DFT results

When tetragonal TaPd8 (I4/mmm, No. 139) is calculated with PBEsol+DMFT, the electronic heat capacity coefficient γ is 7.686 mJ/(mol K²).
When rhombohedral Zr2AsTe2 (R-3m, No. 166) is calculated with r2SCAN+rVV10, the energy above hull is 0.0 meV/atom, the cohesive energy is 5.20 eV/atom, the states at Fermi level is 0.34 per eV per atom, the unenhanced Sommerfeld coefficient is 4.00 mJ/(mol K²), the density is 6.50 g/cm³ and the formation energy with spin-orbit coupling is -1.191 eV/atom.